[a search for hops corrected in HSE06 (with a learned potential, which alone relaxed some or all structures)] In1 Mo1 O4 in Cmmm, orthorhombic: migration barrier for interstitial Cu along the easiest path, by HSE06 = 0.33 eV